At the r2SCAN+rVV10 level, BaAu4Cd4 (P42/nmc) shows a unit cell volume (Z = 2) of 423.0 Å³.
According to PET-OMAD-S (machine-learned potential), TiNb (Fd3̄m) has a unit cell volume of 270.6 Å³ and a number of formula units Z of 8.